First-principles data

Formula	Symmetry	Case	Method	Remark	Result
BaAlGeH	P3m1, trigonal	-	r2SCAN	-	calculated band gap 1.02 eV
ZnIr2Se4	Fd-3m, cubic	-	r2SCAN, of the electrons alone, at long wavelengths	-	birefringence 0.000; refractive index 3.538
BaSr2Pt3	P-62m, hexagonal	-	r2SCAN+rVV10	-	density 8.88 g/cm³; energy above competing phases 9 meV/atom; cohesive energy 4.92 eV/atom; states at Fermi level 0.25 per eV per atom
LiAgSb	F-43m	-	r2SCAN	-	volume 21.6 Å³ per atom
LaMnSi3	I4mm, tetragonal	-	r2SCAN	-	density 5.10 g/cm³; cohesive energy 4.64 eV/atom; states at Fermi level 0.581 per eV per atom
K2Sn2O3	I213	-	HSE06	-	calculated least direct gap 1.79 eV
SrGe3As2O12	P-3, trigonal	-	HSE06	-	calculated band gap 4.07 eV
NaLiPdS2	Imm2, orthorhombic	-	evGW0	-	calculated band gap 2.26 eV
rock salt strontium sulfide	-	+1% [001] uniaxial strain	PBE	doubtful	mean electron effective mass 0.40 electron masses
IrPtB	P-3m1, trigonal	-	r2SCAN	-	formation energy -0.17 eV per atom
K3BiS3	P2_13, cubic	-	r2SCAN+rVV10	-	density 3.41 g/cm³; energy above competing phases -62 meV/atom; cohesive energy 3.23 eV/atom
LiScSiAs	P4/nmm, tetragonal	-	r2SCAN	-	volume 17.0 Å³ per atom